Simulation summary

wurtzite AlSb in P63mc / revPBE+D3(BJ) / unit-cell volume (Z = 2): 113.6 Å³ / volume per atom: 28.40 Å³
Ta<sub>5</sub>VMo<sub>6</sub> in Immm, no. 71 / r²SCAN / volume of the conventional unit cell (Z = 2): 390.5 Å³
hexagonal titanium diboride / rSCAN / cell volume (Z = 1): 25.47 Å³
Cs<sub>4</sub>Na<sub>3</sub>LiSe<sub>4</sub> in I-42m, no. 121 / r²SCAN / unit cell volume (24 atoms): 783.3 Å³
SrCaAu2Ga2 in P-3m1 / PET-OMAD-S (machine-learned potential) / cell volume V (6 atoms): 135.1 Å³
Hf<sub>2</sub>Pt<sub>2</sub>GaBi in P-4m2, no. 115 / r²SCAN / volume of the conventional unit cell (Z = 1): 125.4 Å³ / volume per atom: 20.90 Å³
LiSi in I41/a / r2SCAN+rVV10 / conventional cell volume: 495.0 Å³ / number of formula units Z: 16 / volume per atom: 15.47 Å³
ZnSnBiSb in Cc, no. 9 / SG4 / volume of the unit cell: 517.6 Å³ / number of atoms in the cell: 16